Calculated properties

With DFT-r2SCAN, we obtain for Sc₃TlB (Pm3̄m) a unit cell volume of 102.1 Å³ and a number of atoms in the cell of 5.
With PET-MAD-S 1.6 (machine-learned potential), we obtain for PdSe₂ (Pa3̄) a unit cell volume of 245.9 Å³ and a number of atoms in the cell of 12.
Calculations on Ba₂FePbO₆ (Fm3̄m) with DFT-PBEsol (remark: not the ground state) yield a unit cell volume of 547.5 Å³, a number of atoms in the cell of 40 and a volume per atom of 13.69 Å³.
With DFT-r2SCAN, we obtain for LiAgCuTaTe₄ (P222) a unit cell volume (8 atoms) of 252.8 Å³ and a volume per atom of 31.60 Å³.
With DFT-r2SCAN, we obtain for BaPd (Cmcm) a unit cell volume of 245.1 Å³ and a number of atoms in the cell of 8.
Calculations on CdI2 (R-3m) with PET-OMat-S+D3(BJ) (machine-learned potential) yield a unit cell volume (hexagonal axes, Z = 3) of 321.5 Å³.
Calculations on Zr₄SbC₂As (P6̄m2) with DFT-HSE06 yield a unit cell volume of 135.9 Å³ and a number of formula units Z of 1.
With rVV10, we obtain for Ta₂WSnS₈ (P3m1) a unit cell volume of 245.2 Å³ and a number of formula units Z of 1.
Calculations on In6CPN (P-1) with DFT-PBEsol yield a unit cell volume of 344.6 Å³ and a number of formula units Z of 2.
Calculations on Cu₂CrSe₄ (I4̄2m) with DFT-PBE yield a unit cell volume (Z = 2) of 342.3 Å³.
Calculations on ordered Mg₁.₅Zn₀.₅Au (Cmmm) with DFT-r2SCAN yield a unit cell volume of 208.9 Å³, a number of atoms in the cell of 12 and a volume per atom of 17.41 Å³.
With DFT-PBEsol, we obtain for Li2ZnGeS4 (I-42m) a unit cell volume of 310.2 Å³, a number of atoms in the cell of 16 and a volume per atom of 19.39 Å³.
With DFT-r2SCAN, we obtain for laurionite (Pb(OH)Cl) a unit cell volume of 281.8 Å³ and a number of formula units Z of 4.
Calculations on LaNdO3 (P3m1) with DFT-HSE06 yield a unit cell volume (5 atoms) of 79.35 Å³ and a volume per atom of 15.87 Å³.
With DFT-PBEsol, we obtain for Nb3Ti4Ge4 (Immm) a unit cell volume of 361.8 Å³ and a number of atoms in the cell of 22.
Calculations on NbNiSi (P4/nmm) with DFT-r2SCAN yield a unit cell volume (6 atoms) of 80.80 Å³ and a volume per atom of 13.47 Å³.